DFT results

Q: What does r2SCAN give for Tm$_3$Co$_2$Ge$_4$ (thulium cobalt germanide) (C2/m)?
A: The volume is 18.0 Å³/atom.

Q: What does r2SCAN give for Ca$_6$InO$_8$ (calcium indium oxide) (Fm-3m)?
A: The nearest neighbours (In–O) is 2.17 Å and the nearest neighbours (Ca–O) is 2.38 Å.

Q: What does r2SCAN+rVV10 give for MgAu(110) (Pm-3m) on top of InGaP$_2$(112) (P-4m2) [zincblende (110)]?
A: The shortest distance across is 2.50 Å and the interface dipole is -0.46 eV.

Q: What does r2SCAN+U give for Fe$_2$(HPO$_3$)$_3$ (P6$_3$/m) (at 300 K)?
A: The median speed (heat carriers along the worst direction) is 1.6 km/s.

Task: estimate the r2SCAN+rVV10 with HSE06 band edges result for a Ba$_3$As$_{14}$(010) (P2$_1$/c)/SnO$_2$(110) (P4$_2$/mnm) junction.
Answer: valence offset (film less substrate) 2.33 eV and conduction offset (film less substrate) 1.23 eV

Task: estimate the r2SCAN+rVV10 result for a film of CuPd(110) on SrF$_2$(111) (remark: this method failed a lab check: a work of adhesion's change between two substrates).
Answer: work of separation 0.57 J/m², work of adhesion (at most twice the metal's surface energy) 0.57 J/m² and contact angle 135 degrees

Task: estimate the r2SCAN result for SrNiIrP2 (I-4m2) (remark: elastically unstable).
Answer: density 7.42 g/cm³

Task: estimate the r2SCAN result for a NaO$_2$Br(010) slab (P2$_1$/c) (17.0 Å film).
Answer: surface ionization energy 4.89 eV

Task: estimate the PET-OMat-S (machine-learned potential) result for InGaB4N6 (Cm).
Answer: lowest optical phonon at the zone centre (negative if imaginary) 43.54 cm⁻¹

Task: estimate the r2SCAN+rVV10 with HSE06 band edges result for an In$_4$Sn$_3$O$_{12}$(100) (P-1)/Zn$_2$V$_2$O$_7$(021) (C2/m) junction.
Answer: valence offset (film less substrate) 0.151 eV and conduction offset (film less substrate) -0.521 eV

Q: What does HSE06 give for Rb$_2$BaCd$_2$Se$_4$ (rubidium barium cadmium selenide) (C2/m)?
A: The theoretical least direct gap is 2.19 eV and the theoretical band gap with spin-orbit coupling is 2.11 eV.

Q: What does r2SCAN+rVV10 give for a film of Tl(0001) on NiSi$_2$(111)?
A: The work of separation is 1.26 J/m², the work of adhesion (at most twice the metal's surface energy) is 0.94 J/m², the contact angle is 0 degrees and the spacing is 2.48 Å.